Computed values

La₂Ag (space group P4/mmm, No. 123) was studied in DFT-r2SCAN, where its elastic constant (C11) equals 57.4 GPa, its elastic constant (C12) equals 28.5 GPa, its elastic constant (C13) equals 27.0 GPa, its elastic constant (C33) equals 43.5 GPa, its elastic constant (C44) equals 23.4 GPa and its elastic constant (C66) equals 16.4 GPa.
C₆H₄N₂O₇U (space group C2, No. 5) was studied in r²SCAN+rVV10, where its elastic constant (C44) equals 14.6 GPa, its elastic constant (C55) equals 6.2 GPa, its elastic constant (C66) equals 6.6 GPa, its elastic constant (C15) equals 0.2 GPa, its elastic constant (C25) equals -1.0 GPa and its elastic constant (C35) equals -9.3 GPa.
Within DFT-r2SCAN, ordered ScHf₀.₅Ti₀.₅As₂ (space group P2/m, No. 10) is found to have an elastic constant (C44) of 85.1 GPa, an elastic constant (C55) of 87.4 GPa, an elastic constant (C66) of 67.4 GPa, an elastic constant (C15) of -24.8 GPa, an elastic constant (C25) of 28.7 GPa and an elastic constant (C35) of 1.8 GPa.
Cr₂SbS₂ (space group P2₁/m, No. 11) was studied in DFT-r2SCAN, where its elastic constant (C44) equals 39.1 GPa, its elastic constant (C55) equals 35.2 GPa, its elastic constant (C66) equals 39.1 GPa, its elastic constant (C15) equals 8.4 GPa, its elastic constant (C25) equals 1.0 GPa and its elastic constant (C35) equals 15.1 GPa.